## MgCd2ZnSe4 (R3m)
DFT-HSE06 results
theoretical minimum vertical band gap: 1.879 eV

## Bi4P2Se3 (P-3m1)
HSE06+D3 results
theoretical minimum vertical band gap: 0.722 eV